Computed values

Q: What does r2SCAN+D4 give for monoclinic (NS₂)(AsF₆) (C2/m)?
A: The ΔEf is -1.54 eV/atom.
In the lab, (NS2)(AsF6) (phase not stated) shows a formation enthalpy of -1.4653 eV/atom (298 K, fluorine reaction calorimetry).

Q: What does SevenNet-l3i5 (machine-learned potential) give for trigonal Ga₃AlPSb₃ (P3m1)?
A: The ΔEf is -0.16 eV/atom.

Task: estimate the DFT-PBE result for monoclinic CsSrPS₄ (P2₁/m).
Answer: ΔEf -1.21 eV/atom

Q: What does r2SCAN+U give for tetragonal Sr₂FeWO₆ (P4cc)?
A: The ΔEf is -2.61 eV/atom.

Task: estimate the DFT-PBE result for Sc6NiSi3 (P21/m).
Answer: ΔEf -0.55 eV/atom

Task: estimate the r2SCAN+rVV10 result for orthorhombic Ra₂CdBi₂ (Ibam).
Answer: ΔEf -0.86 eV/atom

Task: estimate the rev-vdW-DF2 result for monoclinic RbSnF₃ (P2₁/m).
Answer: ΔEf -2.61 eV/atom

Q: What does DFT (r2SCAN) give for orthorhombic CdAlSbTe (Pmn2₁)?
A: The ΔEf is -0.41 eV/atom.